HSE06 run on monoclinic CsHIBr (space group Pm) finished: calculated minimum direct energy gap = 5.01 eV, calculated SOC-corrected band gap = 4.77 eV, calculated smallest direct gap including spin–orbit coupling (SOC) = 4.77 eV
r²SCAN+rVV10 with HSE06 band edges run on hexagonal AgCoO2 (10-10)/cubic GaAs (110) interface finished: valence band offset ΔEv (positive if lower in GaAs) = -1.41 eV, conduction band offset ΔEc (positive if lower in GaAs) = 0.0808 eV
r²SCAN+rVV10 run on aluminum hafnium oxide glass (Hf/(Al+Hf) = 0.38) (remark: a learned potential made the glass) finished: density ρ = 6.064 g cm⁻³, elastic modulus (E) = 160.086 GPa, cation coordination number (mean) = 5.288, average bond length = 1.945 Å, ΔE_form = -3.427 eV/atom
r2SCAN run on monoclinic strontium holmium tantalum oxide Sr2HoTaO6 (space group P2_1/c) finished: E_f = -3.5 eV/atom
LDA+U run on rhombohedral strontium tin titanium oxide SrSnTi2O6 (space group R3) (remark: doubtful) finished: CBM effective mass = 3.40 m_0
r2SCAN run on KNbO3 (space group Amm2), (010) surface, ending in half a plane of O over KNbO finished: position of filled surface states above the valence band edge = 0.20 eV, mean tensile surface stress (τ11 + τ22)/2 = -0.3 N/m
r2SCAN run on rhombohedral Y3MnCo8 intermetallic (space group R-3m) finished: average volume per atom = 15 A^3/atom
SevenNet-0 (machine-learned potential) run on cubic lanthanum cadmium sulfide La2CdS4 (space group Fd-3m) (remark: without LO-TO splitting) finished: highest phonon wavenumber at q = 0 (without LO–TO splitting) = 285 1/cm